Calculated properties

monoclinic MnO4Zr [P21/c, No. 14]; optB88-vdW; largest on-site spin moment: 2.612 μB
tetragonal Cu4Si6Ti3 [I4/mmm, No. 139]; DFT (r2SCAN); mean imaginary dielectric constant ε₂ due to interband transitions at wavelengths of 800 to 2500 nm: 40
triclinic C16H16N2O5Zn [P-1, No. 2]; r2SCAN+rVV10; calculated band-gap energy: 3.40 eV
monoclinic C5H12F5N2P [Cc, No. 9]; r2SCAN+rVV10; energy above the hull (EAH): 154 meV atom⁻¹; E_coh per atom: 4.16 eV/atom; density ρ: 1.80 g/cm^3
rhombohedral AgF6V [R-3m, No. 166]; DFT (r2SCAN); energy above the hull (EAH): 24 meV atom⁻¹; E_coh per atom: 4.13 eV/atom; density ρ: 4.54 g/cm^3
triclinic As2BiLa4Te [P-1, No. 2]; PET-OMat-S (machine-learned potential); B_0: 57 GPa
orthorhombic AsNiTi [Pnma, No. 62], neutral V_Ni center, Ni-rich regime; DFT (r2SCAN); formation energy before relaxation: 0.67 eV; change in total magnetization: 0.0 μB
Fe3InN [Pm-3m], (111) surface; DFT (r2SCAN); work function φ: 4.64 eV
Zr4BS3 [Cmmm]; DFT (r2SCAN); width of the energy range where the principal components of Re ε differ in sign: 0.09 eV; mean imaginary dielectric constant ε₂ due to interband transitions at wavelengths of 800 to 2500 nm: 23
monoclinic AlCo4Y4 [C2/m, No. 12]; DFT (r2SCAN); B_0: 76 GPa
Ti4O3N [Pm-3m], Ti 2p core level, reference: titanium, in space group 194; DFT (r2SCAN); XPS binding energy referenced to E_F: 454.20 eV; core-level shift: 0.40 eV; initial-state term of the binding energy shift ΔE_B: 0.85 eV; core-hole screening contribution to the binding energy shift: -0.45 eV
monoclinic Au2Cl8Mn [C2/c, No. 15]; r2SCAN+U+rVV10; Weiss temperature θ_W: -2.1 K
cubic GaMnPd2 [Fm-3m, No. 225]; hybrid DFT (HSE06); wavenumber of the lowest-lying optical phonon at the Brillouin zone centre (negative if imaginary): 115.0 cm-1
tetragonal Cu4La3O2Sb4 [I4/mmm, No. 139]; DFT (r2SCAN); unscreened intraband plasma energy: 2.80 eV; lowest unscreened intraband plasma energy over electric-field directions: 0.63 eV; lowest plasmon energy: 13.74 eV; opaque-surface solar absorptance α_sol: 54 %; VLT (10 nm film): 31 %; width of the energy range where the principal components of Re ε differ in sign: 0.20 eV
rock salt BrRb; r2SCAN+rVV10; single-axis rms displacement u_rms (Rb, 0 K): 0.057 Å; single-axis rms displacement u_rms (Br, 0 K): 0.058 Å
SrAg2GaF8 [P2/m]; DFT (r2SCAN) (remark: has imaginary modes); lowest phonon frequency ω_min (imaginary shown as negative): -42 cm-1; phonon cutoff frequency: 534 cm-1; maximum ω_LO(Γ): 534 cm-1